Computed values

Experimentally, Mo2GaC (P63/mmc) has a density of 8.79 g/cm³ (theoretical density from lattice parameters).
Task: estimate the r²SCAN result for Mo2GaC MAX phase.
Answer: ρ 8.58 g/cc, E_hull (compound itself excluded from the hull) 45 meV atom⁻¹, atomisation energy per atom 5.55 eV per atom and D(EF) 0.54 per eV per atom

Q: What does GGA-PBE give for K3LiPd2O6 (C2/m) (no spin)?
A: The ρ is 4.63 g/cc and the atomisation energy per atom is 3.58 eV per atom.

Q: What does r²SCAN+rVV10 give for monoclinic Cs1 Na1 S4 Sb2 (P2/c)?
A: The ρ is 3.74 g/cc and the atomisation energy per atom is 3.30 eV per atom.

Task: estimate the r²SCAN result for trigonal Li2ZrN2 (lithium zirconium nitride) (P-3m1).
Answer: ρ 4.37 g/cc, E_hull (compound itself excluded from the hull) -114 meV atom⁻¹ and atomisation energy per atom 5.00 eV per atom